DFT results

At the r²SCAN+SOC level, Sr2Pd (space group I4/mmm) (remark: doubtful) shows a density of states within about 0.2 eV of the Fermi level of 0.574 states/eV per atom and a mean Fermi velocity of 4.164 10⁵ m/s.
According to r²SCAN, Cu2PdZr2 (space group I4/mmm, no. 139) has a density of states within about 0.2 eV of the Fermi level of 0.876 states/eV per atom, a shear modulus (Hill average) of 18.30 GPa, a Young's modulus (Hill average) of 52.51 GPa, an elastic constant C11 of 131.0 GPa, an elastic constant C12 of 130.0 GPa and an elastic constant C13 of 137.9 GPa.
At the r²SCAN level, NiSi2Zr2 (space group Immm, no. 71) (at the lattice parameters of Zr2PdSi2) shows a density of states within about 0.2 eV of the Fermi level of 0.751 states/eV per atom.
According to TM, PdS2 (space group Pnnm, no. 58) has a density of states within about 0.2 eV of the Fermi level of 0.565 states/eV per atom.
At the r²SCAN+D3(BJ) level, AlAs3Ga4N2 (space group R3m, no. 160) (under biaxial strain of +2% in the (0001) plane) shows a density of states within about 0.2 eV of the Fermi level of 0.060 states/eV per atom.
At the rev-vdW-DF2 level, Ge2TeSe6 (space group C2/m) (on the lattice of Sn2TeSe6) shows a density of states within about 0.2 eV of the Fermi level of 0.221 states/eV per atom.
According to HSEsol, Ag2GaY2 (space group Cmmm, no. 65) (at the lattice parameters of Y2Cu2Ga) has a density of states within about 0.2 eV of the Fermi level of 0.448 states/eV per atom.
At the r²SCAN+rVV10 level, CMgScSnTi (space group Pmmm, no. 47) (uniaxial strain ε = +1.5% along [010]) shows a density of states within about 0.2 eV of the Fermi level of 0.552 states/eV per atom, an energy relative to the unstrained cell of 2.159 meV/atom and a uniaxial stress, positive in tension of 2.638 GPa.
At the HSE06 level, CoPtSi (space group P4/nmm, no. 129) shows a density of states within about 0.2 eV of the Fermi level of 0.361 states/eV per atom.
According to LDA, CuV4Zn (space group P4/mmm, no. 123) has a density of states within about 0.2 eV of the Fermi level of 0.879 states/eV per atom.
According to r²SCAN, AuGe2Zr (space group P4/nmm, no. 129) has a density of states within about 0.2 eV of the Fermi level of 0.412 states/eV per atom.
At the MS1 level, AlGaTi (space group P-6m2, no. 187) (at the lattice parameters of ScGaAl) shows a density of states within about 0.2 eV of the Fermi level of 0.710 states/eV per atom and a mean Fermi velocity of 3.573 10⁵ m/s.